First-principles data

Na3BiMg2O6 (space group C2/m) (at 300 K) was studied in r2SCAN, where its lattice thermal conductivity equals 6.1 W/(m K), its isotopically pure lattice thermal conductivity equals 6.1 W/(m K), its lattice thermal conductivity in 100 nm grains equals 4.2 W/(m K), its lattice thermal diffusivity equals 2.1 mm²/s, its isochoric heat capacity equals 2.91 MJ/(m³ K) and its heat capacity weighted anharmonic linewidth percent of frequency equals 1.5.
Chevrel-phase Mo₃Te₄ (at a temperature of 300 K) was studied in r2SCAN (remark: metallic, and in good metals electrons carry most of the heat; the lattice part leaves out scattering by electrons, so may be too high), where its lattice thermal conductivity equals 4.7 W/(m K), its isotopically pure lattice thermal conductivity equals 4.8 W/(m K), its lattice thermal conductivity in 100 nm grains equals 2.2 W/(m K), its lattice thermal diffusivity equals 3.2 mm²/s, its isochoric heat capacity equals 1.49 MJ/(m³ K) and its heat capacity weighted anharmonic linewidth percent of frequency equals 1.4.
Within r2SCAN+rVV10, EuRbI₃ (space group Cmcm, No. 63) (at a temperature of 300 K) is found to have a lattice thermal conductivity (a) of 0.56 W/(m K), a lattice thermal conductivity (b) of 0.29 W/(m K) and a lattice thermal conductivity (c) of 0.60 W/(m K).
Within r2SCAN+rVV10, ordered Ba₀.₈Sr₀.₂Te (space group R3̄m, No. 166) (at a temperature of 600 K) is found to have a lattice thermal conductivity of 2.8 W/(m K), an isotopically pure lattice thermal conductivity of 2.8 W/(m K), a lattice thermal conductivity in 100 nm grains of 2.3 W/(m K), a lattice thermal diffusivity of 2.8 mm²/s, an isochoric heat capacity of 0.98 MJ/(m³ K) and a heat capacity weighted anharmonic linewidth percent of frequency of 2.4.
Sr₆CaZrB₆O₁₈ (space group R3̄, No. 148) (at a temperature of 300 K) was studied in r2SCAN, where its lattice thermal conductivity (a) equals 1.2 W/(m K), its lattice thermal conductivity (b) equals 1.2 W/(m K) and its lattice thermal conductivity (c) equals 1.5 W/(m K).
Er2Be2GeO7 (space group P-421m) (at 600 K) was studied in r2SCAN, where its lattice thermal conductivity (a) equals 2.4 W/(m K), its lattice thermal conductivity (b) equals 2.4 W/(m K) and its lattice thermal conductivity (c) equals 2.7 W/(m K).
ordered Rb₁.₅K₀.₅NaBi (space group P3m1, No. 156) (at a temperature of 300 K) was studied in r2SCAN+rVV10, where its lattice thermal conductivity equals 0.79 W/(m K), its isotopically pure lattice thermal conductivity equals 0.79 W/(m K), its lattice thermal conductivity in 100 nm grains equals 0.62 W/(m K), its lattice thermal diffusivity equals 0.81 mm²/s, its isochoric heat capacity equals 0.98 MJ/(m³ K) and its heat capacity weighted anharmonic linewidth percent of frequency equals 3.4.
CuSeO₃ (copper(II) selenite) (space group P2₁/c, No. 14) (at a temperature of 600 K) was studied in r2SCAN+rVV10, where its lattice thermal conductivity (a) equals 2.2 W/(m K), its lattice thermal conductivity (b) equals 2.5 W/(m K) and its lattice thermal conductivity (c) equals 3.4 W/(m K).
Within r2SCAN+rVV10, AlInSrTe₄ (space group P4/nbm, No. 125) (at a temperature of 300 K) is found to have a lattice thermal conductivity (a) of 1.4 W/(m K), a lattice thermal conductivity (b) of 1.4 W/(m K) and a lattice thermal conductivity (c) of 2.5 W/(m K).
KSbO₂ (space group C2/c, No. 15) (at a temperature of 300 K) was studied in r2SCAN, where its lattice thermal conductivity (a) equals 1.9 W/(m K), its lattice thermal conductivity (b) equals 0.82 W/(m K) and its lattice thermal conductivity (c) equals 3.4 W/(m K).
Within r2SCAN, Sc₂Se₂S (space group C2/m, No. 12) (at a temperature of 300 K) is found to have a lattice thermal conductivity (a) of 4.5 W/(m K), a lattice thermal conductivity (b) of 4.4 W/(m K) and a lattice thermal conductivity (c) of 3.9 W/(m K).
Within r2SCAN+rVV10, LuCsS₂ (space group P6₃/mmc, No. 194) (at a temperature of 300 K) is found to have a lattice thermal conductivity (a) of 5.2 W/(m K), a lattice thermal conductivity (b) of 5.2 W/(m K) and a lattice thermal conductivity (c) of 2.9 W/(m K).